Computed values

trigonal elemental selenium in P3121, trigonal, Se_i center, defect formation energy minimized over growth conditions by r2SCAN+rVV10 with HSE06 band edges (remark: further charges may be stable) => energy of defect formation with the Fermi level at the gap centre 0.94 eV
zinc tetraphosphide (ZnP4) in P41212, tetragonal, V_Zn center, defect formation energy minimized over growth conditions by r2SCAN with HSE06 band edges (remark: further charges may be stable) => energy of defect formation with the Fermi level at the gap centre 0.54 eV
CdGa4As4Se in R3m, Ga on Cd's site, in the growth that favours it most by r2SCAN with HSE06 band edges => energy of defect formation with the Fermi level at the gap centre -0.06 eV
enargite (Cu3AsS4), V_Cu center, 2a site (0, 0.16, 0), most favorable growth conditions for the defect by r2SCAN with HSE06 band edges (remark: further charges may be stable) => energy of defect formation with the Fermi level at the gap centre 0.05 eV
ZnP2S6 in C2/c, monoclinic, S_i center, defect formation energy minimized over growth conditions by r2SCAN with HSE06 band edges (remark: further charges may be stable) => energy of defect formation with the Fermi level at the gap centre 0.99 eV
Sr2MgSb2 in Cmc21, orthorhombic, V_Sb center, 4a site (0, 0.44, 0.79), most favorable growth conditions for the defect by r2SCAN+rVV10 with HSE06 band edges => energy of defect formation with the Fermi level at the gap centre 1.28 eV
Ba2ScO3F in I4mm, tetragonal, Sc_Ba center, 2a site (0, 0, 0.28), most favorable growth conditions for the defect by r2SCAN with HSE06 band edges => energy of defect formation with the Fermi level at the gap centre 0.75 eV
M-type yttrium orthotantalate, O_i center, defect formation energy minimized over growth conditions by r2SCAN with HSE06 band edges => energy of defect formation with the Fermi level at the gap centre 2.54 eV